Calculated properties

r2SCAN predicts that Mn3Pd5 (space group No. 65) has a theoretical density of 9.75 g/cm3, a ΔE vs. competing phases of 2 meV per atom, a cohesion energy of 4.25 eV/atom and a D(E_F) of 0.29 per eV per atom.
r2SCAN gives Ag2Cu3Cl8 (space group No. 2) an E above hull of 27 meV per atom, a cohesion energy of 2.83 eV/atom and a theoretical density of 3.94 g/cm3.
r2SCAN gives MgTaN2 (space group No. 194) a negative of the reaction energy with solid Cu of 0.00 eV per Cu atom and a relative mass increase Δm/m_0 for the first Cu uptake step of 0.0 %.
HSE06 gives CaTaNO2 (space group P4mm) an average volume per atom of 13 A^3/atom.
r2SCAN+SOC predicts that n-type carriers in Be2SeS (space group No. 115) has a Seebeck coefficient S at T = 300 K and doping concentration 1e+18 cm⁻³ of -359 μV/K, a Seebeck coefficient S at T = 300 K and doping concentration 1e+19 cm⁻³ of -174 μV/K and a Seebeck coefficient S at T = 300 K and doping concentration 1e+20 cm⁻³ of -57 μV/K.
r2SCAN with HSE06 band edges gives F on O's site in alpha-GaPO4 (space group P3121) (site 6c at 0.13 0.73 0.8, in the growth that favours it most) a defect formation energy ΔH_D,q (q = +1, E_F = E_V) of -2.98 eV, a defect formation energy ΔH_D,q (q = 0, E_F = E_V) of 2.54 eV and a defect formation energy ΔH_D,q (q = -1, E_F = E_V) of 6.05 eV.
r2SCAN predicts that ScMgZn11 (space group C2/m) has a mean Bader charge on scandium atoms of 1.51 e, a mean Bader charge on magnesium atoms of 1.55 e and a mean Bader charge on zinc atoms of -0.28 e.
r2SCAN gives BaSrAu3 (space group Cmcm) a lightness (L*) of 72, a colour parameter a* of 3, a b* of 6 and a colour coordinate C* (CIELAB) of 7.
r2SCAN predicts that Ti3W2O12 (space group No. 60) has an electron–LO-phonon coupling constant α_e of 2.69, a polaronic binding energy of a conduction electron of 247 meV, a hole–LO-phonon Fröhlich coupling α_h of 4.67 and an E_bind of the hole polaron of 445 meV.
LDA predicts that NaC9H7O7 (space group No. 2) (remark: doubtful) has a CBM effective mass of 8.81 m₀.
M06 predicts that LiBiOSe (space group No. 129) (biaxially strained by -2.25% in the (001) plane, cell otherwise fixed) has a calculated band gap of 3.2 eV.
r2SCAN+U gives La2CoInO6 (space group No. 14) (at T = 300 K) a Λ_median of heat-carrying phonons of 50 nm, a median group speed of heat-conducting phonon modes of 2.9 km s⁻¹ and a median phonon scattering time for heat-carrying modes of 12 ps.
r2SCAN+U gives quadruple perovskite PrCu3Mn4O12 (space group No. 204) a rigidity modulus of 107 GPa, a Young's modulus of 276 GPa, a Poisson's ratio ν of 0.29, a theoretical density of 6.33 g/cm3, a bulk modulus (K) of 214 GPa and a universal elastic anisotropy (A_U) of 0.02.
r2SCAN gives the (10-11) facet of Zr3VFe8 (space group No. 160) a surface formation energy of 2.4 J/m2.
r2SCAN+rVV10 gives Fm-3m Au (110) deposited on F-43m CuI (110) (remark: this method failed a lab check: work of separation) a W_sep of 0.985 J/m2.
PBEsol predicts that Li2RuO3 (space group C2/m) has a DOS within ~0.4 eV of E_F of 0.490 states/eV per atom.
PBEsol+DMFT gives CoAlGe (space group No. 129) a largest long-lived d-shell local moment in the paramagnetic state of 0.108 Bohr magnetons, a largest equal-time local magnetic moment of any d shell of 1.315 Bohr magnetons and a quasiparticle mass renormalization of 1.220.
r2SCAN predicts that the Co 2p core level of V3Co (space group No. 223) (reference: CoTe2, in space group 164) has an electron binding energy with the Fermi level taken as zero of 778.70 eV, a core-level binding energy shift of 0.64 eV, an initial-state BE shift of 0.89 eV and a screening correction to the initial-state core-level shift of -0.24 eV.
r2SCAN gives a Lu5Si3 contact to Si (100), with Ag segregation a γ_int of 0.90 J/m2.
HSE06+SOC predicts that Al0.4375Ga0.5625As/Al0.875Ga0.125As0.75P0.25 on GaAs(001) has an electron barrier from Al0.4375Ga0.5625As into Al0.875Ga0.125As0.75P0.25 of -0.324 eV, a hole barrier from Al0.4375Ga0.5625As into Al0.875Ga0.125As0.75P0.25 of 0.340 eV, a calculated energy gap of Al0.4375Ga0.5625As of 1.916 eV and a calculated energy gap of Al0.875Ga0.125As0.75P0.25 of 1.932 eV.
PBEsol predicts that AgMnInS3 (space group No. 1) (biaxially strained by -1% in the (001) plane) has a frequency of the highest optical mode at Γ in the computed cell of 337.5 cm-1, a max. atomic spin moment m_s of 3.933 Bohr magnetons, a strain energy of 1.119 meV per atom and an avg. in-plane stress (+ = tension) of -0.798 GPa.
r2SCAN predicts that Ca2Ag3AlSn4 (space group P-4m2) has a main component V_zz of the EFG tensor at Ca of 1.12 ×10²¹ V/m², an asymmetry parameter η of the Ca EFG tensor of 0.21, a magnitude of the Ca quadrupole coupling constant of 1.10 MHz, a maximum calcium nuclear quadrupole resonance (NQR) frequency of 0.235 MHz, a main component V_zz of the EFG tensor at Al of -1.04 ×10²¹ V/m² and an asymmetry parameter η of the Al EFG tensor of 0.00.
PBEsol+DMFT at 600 K with a fixed double counting, paramagnetic predicts that Ti2Ni3Be (space group No. 194) has a DMFT gap in the paramagnetic phase of 0.0 eV, an effective mass enhancement from dynamical mean-field theory of 1.29, a DMFT electronic specific heat coefficient per formula unit of 28.0 mJ/(mol K²), an instantaneous local moment (DFT+DMFT) of 1.672 Bohr magnetons and a long-time μ_loc (DMFT) of 0.33 Bohr magnetons.
WC predicts that Ti4AlC2Se (space group P-6m2) has a DOS within ~0.2 eV of E_F of 0.272 states/eV per atom.